Calculated properties

Within r2SCAN+rVV10, tetragonal CsAuI3 perovskite in I4/mmm is found to have a volume of the unit cell (Z = 4) of 809.4 Å³ and a volume per atom of 40.47 Å³.